Calculated properties

Q: What does HSE06 + spin-orbit coupling give for free carriers (electrons) in Sr₃CaHf₄O₁₂ in #6?
A: The maximum power factor per unit relaxation time (PF/τ) for Seebeck magnitudes ≥ 100 μV/K at 300 K is 5.7 ×10¹⁰ W/(m K² s) and the maximum power factor per unit relaxation time (PF/τ) for Seebeck magnitudes ≥ 100 μV/K at 600 K is 27 ×10¹⁰ W/(m K² s).

Task: estimate the r2SCAN + spin-orbit coupling result for free carriers (electrons) in CdZn₄Te₄S in #44.
Answer: maximum power factor divided by relaxation time at 300 K 1.4 ×10¹⁰ W/(m K² s), maximum power factor divided by relaxation time at 600 K 5.1 ×10¹⁰ W/(m K² s) and maximum power factor divided by relaxation time at 900 K 11 ×10¹⁰ W/(m K² s)

Q: What does r2SCAN + spin-orbit coupling give for holes in Ca3V2O8 in R-3m?
A: The maximum power factor divided by relaxation time at 300 K is 17 ×10¹⁰ W/(m K² s), the maximum power factor divided by relaxation time at 600 K is 36 ×10¹⁰ W/(m K² s) and the maximum power factor divided by relaxation time at 900 K is 43 ×10¹⁰ W/(m K² s).

Task: estimate the HSE06 + spin-orbit coupling result for free carriers (electrons) in ZnBeSe₂ in #8.
Answer: maximum power factor divided by relaxation time at 300 K 11 ×10¹⁰ W/(m K² s), maximum power factor divided by relaxation time at 600 K 32 ×10¹⁰ W/(m K² s) and maximum power factor divided by relaxation time at 900 K 56 ×10¹⁰ W/(m K² s)